Calculated properties

Task: estimate the SevenNet-0 (machine-learned potential) result for Ag3TeF (space group R3).
Answer: cell volume (hexagonal axes) 332.2 Å³, number of formula units Z 3 and volume per atom 22.15 Å³

Q: What does PBE give for A-La2O3?
A: The conventional cell volume (Z = 1) is 83.21 Å³.

Q: What does r2SCAN+D3(BJ) give for YScCu2 (space group P4/mmm)?
A: The unit cell volume (4 atoms) is 73.57 Å³ and the volume per atom is 18.39 Å³.

Q: What does PBEsol give for Ga5AlN2As4 (space group Cm)?
A: The unit-cell volume is 438.5 Å³ and the number of formula units Z is 2.

Task: estimate the r2SCAN result for Au4In7 (space group P-43m).
Answer: cell volume (11 atoms) 275.9 Å³

Task: estimate the r2SCAN+U result for Mg(VO)2(PO4)2 (space group C2/m).
Answer: volume of the conventional unit cell 350.7 Å³, number of atoms in the cell 30 and volume per atom 11.69 Å³

Task: estimate the vdW-DF result for tetragonal CaCl2.
Answer: unit cell volume (Z = 2) 181.9 Å³

Q: What does vdW-DF2 give for Si2PN (space group P2/m)?
A: The unit cell volume is 141.4 Å³ and the number of atoms in the cell is 8.

Task: estimate the WC result for Na2CdSnCl6 (space group R3).
Answer: volume of the conventional unit cell (hexagonal axes) 771.8 Å³ and number of formula units Z 3

Task: estimate the r2SCAN result for LiLaO2 (space group P4/mmm).
Answer: volume of the unit cell (4 atoms) 51.56 Å³ and volume per atom 12.89 Å³

Task: estimate the r2SCAN+rVV10 result for PtH14C10O4 (space group P-1).
Answer: volume of the unit cell (29 atoms) 260.7 Å³ and volume per atom 8.990 Å³

Q: What does r2SCAN give for NiIrSi4 (space group Aea2)?
A: The unit-cell volume is 328.6 Å³, the number of atoms in the cell is 24 and the volume per atom is 13.69 Å³.

Q: What does r2SCAN give for Sc3Mg2 (space group P4/mmm)?
A: The cell volume (Z = 2) is 236.8 Å³ and the volume per atom is 23.68 Å³.

Q: What does r2SCAN+rVV10 give for K4SnSe4 (space group P-421c)?
A: The unit cell volume (Z = 2) is 612.5 Å³ and the volume per atom is 34.03 Å³.

Q: What does vdW-DF2 give for VAsO5 (space group P4/nmm)?
A: The cell volume is 190.6 Å³, the number of atoms in the cell is 14 and the volume per atom is 13.62 Å³.

Task: estimate the PBEsol result for SrAgAs (space group P63/mmc).
Answer: unit cell volume (6 atoms) 144.8 Å³

Q: What does rigid-ion Morse (force field) give for Sn2SiGeO8 (space group Immm)?
A: The cell volume V is 498.7 Å³ and the number of atoms in the cell is 48.

Q: What does r2SCAN+rVV10 give for ZrHfSnS6 (space group P3m1)?
A: The unit-cell volume (Z = 1) is 204.3 Å³.

Task: estimate the Stillinger-Weber (force field) result for Zn4S3Se (space group P3m1).
Answer: unit-cell volume (16 atoms) 329.6 Å³

Q: What does LDA give for YPb3 (space group Pm-3m)?
A: The cell volume (Z = 1) is 108.3 Å³.

Task: estimate the PBE result for LiOsO3 (space group R-3c).
Answer: cell volume V (hexagonal axes, 30 atoms) 303.3 Å³ and volume per atom 10.11 Å³

Q: What does r2SCAN give for rock-salt ScAs (space group Fm-3m)?
A: The volume of the unit cell (Z = 4) is 164.1 Å³.

Q: What does r2SCAN give for In3GaP4 (space group Amm2)?
A: The unit cell volume is 389.0 Å³, the number of atoms in the cell is 16 and the volume per atom is 24.31 Å³.

Task: estimate the r2SCAN result for Na5Sc3Se4 (space group P-3m1).
Answer: cell volume 333.0 Å³, number of formula units Z 1 and volume per atom 27.75 Å³